KNiO2 (Pmmn); r²SCAN+U; mean atomic volume 14 Å³/atom
ZnGa2SnP4 (Pmm2); DFT-HSE06; mean atomic volume 22 Å³/atom